Task: estimate the RPBE result for the (111) surface of HfIrPd2 (space group P4/mmm).
Answer: ΔE_C (RPBE) 1.88 eV